First-principles data

With DFT-PBEsol, we obtain for orthorhombic Ru4Al3Si (Pmmm) a frequency of the lowest Γ-point optical mode (negative values denote imaginary frequencies) of 113.5 cm-1, a λ_e-ph of 0.314 and an electronic mean free path at T = 300 K of 9.942 nm.

With DFT-PBEsol, we obtain for LaAlSeS (Pm) a frequency of the lowest Γ-point optical mode (negative values denote imaginary frequencies) of 114.1 cm-1.

With DFT (r2SCAN), we obtain for BaPtZn (P63/mmc) (+2% uniaxial strain along [11-20], other dimensions held) a frequency of the lowest Γ-point optical mode (negative values denote imaginary frequencies) of 46.01 cm-1.

Calculations on orthorhombic B2Al2N3As (Cmm2) with HISS yield a frequency of the lowest Γ-point optical mode (negative values denote imaginary frequencies) of -337.4 cm-1.

With CHGNet 0.3.0 (machine-learned potential), we obtain for Cu3Au-type VIr3 (9 GPa) a frequency of the lowest Γ-point optical mode (negative values denote imaginary frequencies) of 58.83 cm-1.

With PBEsol+D3(BJ), we obtain for tetragonal Ba2HfSe4 (I4/mmm) ((001) in-plane biaxial strain of +0.5%) a frequency of the lowest Γ-point optical mode (negative values denote imaginary frequencies) of -42.83 cm-1.

With rev-vdW-DF2, we obtain for cubic ZnIr2Ga (Fm-3m) a frequency of the lowest Γ-point optical mode (negative values denote imaginary frequencies) of 130.2 cm-1.

Calculations on Mn4HgSeTe4 (I-4) with MACE-MPA-0 (machine-learned potential) (remark: not the ground state) yield a frequency of the lowest Γ-point optical mode (negative values denote imaginary frequencies) of 42.66 cm-1.

With DFT-PBEsol, we obtain for Pb2Ge3C (Imm2) a frequency of the lowest Γ-point optical mode (negative values denote imaginary frequencies) of 19.32 cm-1.

Calculations on tetragonal ScNb2Mn3 (P4/mmm) (4 GPa) with DFT (r2SCAN) (remark: doubtful: the cells may be in different spin or electronic states, so their differences needn't come from the stated change) yield a frequency of the lowest Γ-point optical mode (negative values denote imaginary frequencies) of 76.46 cm-1.

Calculations on tetragonal CdSc2O4 (P-42m) with DFT (LDA) yield a frequency of the lowest Γ-point optical mode (negative values denote imaginary frequencies) of 102.9 cm-1.

Calculations on orthorhombic ScCdGaAl (Pmmm) with DFT (r2SCAN) yield a frequency of the lowest Γ-point optical mode (negative values denote imaginary frequencies) of 104.0 cm-1.

With SevenNet-0 (machine-learned potential), we obtain for VMnCoNi (Pmmm) (remark: doubtful: it relaxed to a cell whose proportions differ from the given one's by over 8%) a frequency of the lowest Γ-point optical mode (negative values denote imaginary frequencies) of 20.13 cm-1.

Calculations on YPd2Ge2 (I4/mmm) with optB88-vdW yield a frequency of the lowest Γ-point optical mode (negative values denote imaginary frequencies) of 54.79 cm-1.

With DFT (r2SCAN), we obtain for orthorhombic BaCaMo4O8 (Amm2) (+1.2% uniaxial deformation along [001]) a frequency of the lowest Γ-point optical mode (negative values denote imaginary frequencies) of 84.98 cm-1.

Calculations on cubic Cs2KIrH6 (Fm-3m) with vdW-DF2 yield a frequency of the lowest Γ-point optical mode (negative values denote imaginary frequencies) of 73.00 cm-1.

Calculations on HfSn3S5Se3 (R3m) with MACE-MPA-0 (machine-learned potential) yield a frequency of the lowest Γ-point optical mode (negative values denote imaginary frequencies) of 50.69 cm-1.

Calculations on AcKSe2 (R-3m) (-1% biaxial strain in the (0001) plane) with DFT (r2SCAN) yield a frequency of the lowest Γ-point optical mode (negative values denote imaginary frequencies) of 86.33 cm-1, an average electronic part of the relative permittivity of 4.506, a directionally averaged long-wavelength refractive index of 2.123 and an optical anisotropy Δn (n_e − n_o) of -0.232.

Calculations on orthorhombic TaTiN2 (Pmma) with MACE-MPA-0 (machine-learned potential) yield a frequency of the lowest Γ-point optical mode (negative values denote imaginary frequencies) of 88.83 cm-1.

With DFT (r2SCAN), we obtain for AlB7N8 (P3m1) (+0.5% biaxial strain in the (0001) plane) a frequency of the lowest Γ-point optical mode (negative values denote imaginary frequencies) of 135.5 cm-1, a direction-averaged lattice contribution to the thermal conductivity at 300 K of 235.2 W/mK, a lattice thermal conductivity perpendicular to the c axis at 300 K of 297.9 W/mK, a lattice thermal conductivity parallel to c (300 K) of 109.8 W/mK and an average lattice thermal conductivity of the isotopically pure crystal at 300 K of 312.5 W/mK.

Calculations on trigonal NiCuAl4 (P3m1) with EAM (force field) (remark: doubtful: it relaxed to a cell whose proportions differ from the given one's by over 8%) yield a frequency of the lowest Γ-point optical mode (negative values denote imaginary frequencies) of 54.89 cm-1.

With vdW-DF-C09, we obtain for cubic NiCu2Al (F-43m) a frequency of the lowest Γ-point optical mode (negative values denote imaginary frequencies) of 187.9 cm-1.

With MACE-MPA-0 (machine-learned potential), we obtain for orthorhombic MgHfO3 (Cmcm) a frequency of the lowest Γ-point optical mode (negative values denote imaginary frequencies) of -76.47 cm-1.

Calculations on trigonal K6O2S (P-31m) (6 GPa) with hybrid DFT (HSE06) yield a frequency of the lowest Γ-point optical mode (negative values denote imaginary frequencies) of -105.9 cm-1.

Calculations on Mo2Cr3Fe (R-3m) (at 12 GPa) with PET-OMat-S (machine-learned potential) yield a frequency of the lowest Γ-point optical mode (negative values denote imaginary frequencies) of 143.8 cm-1.

With hybrid DFT (HSE06), we obtain for Zn2GaPN4 (I-4) (+3% biaxial strain in the (001) plane, other dimensions held) a frequency of the lowest Γ-point optical mode (negative values denote imaginary frequencies) of 167.8 cm-1.

With DFT (r2SCAN), we obtain for Cu2InGaSe4 (I-4) a frequency of the lowest Γ-point optical mode (negative values denote imaginary frequencies) of 60.52 cm-1, a direction-averaged lattice contribution to the thermal conductivity at 300 K of 6.340 W/mK, a lattice thermal conductivity perpendicular to the c axis at 300 K of 6.289 W/mK, a lattice thermal conductivity parallel to c (300 K) of 6.443 W/mK and an average lattice thermal conductivity of the isotopically pure crystal at 300 K of 6.382 W/mK.

Calculations on orthorhombic MgZn4Se4Te (Imm2) with DFT-PBEsol yield a frequency of the lowest Γ-point optical mode (negative values denote imaginary frequencies) of 42.08 cm-1.

With DFT (r2SCAN), we obtain for Cd3Hg2S4Te (Imm2) (-1.5% biaxial strain in the (100) plane) a frequency of the lowest Γ-point optical mode (negative values denote imaginary frequencies) of 12.29 cm-1.

With DFT-PBEsol, we obtain for rhombohedral InGa4P5 (R3m) (+1% uniaxial deformation along [0001]) a frequency of the lowest Γ-point optical mode (negative values denote imaginary frequencies) of 47.45 cm-1.

With SevenNet-l3i5 (machine-learned potential), we obtain for tetragonal Ru2PtAl3 (P4/mmm) a frequency of the lowest Γ-point optical mode (negative values denote imaginary frequencies) of 66.39 cm-1.

With MACE-MPA-0 (machine-learned potential), we obtain for tetragonal Ga2SbS4 (I4/m) ((001) in-plane biaxial strain of +0.8%) a frequency of the lowest Γ-point optical mode (negative values denote imaginary frequencies) of -44.17 cm-1.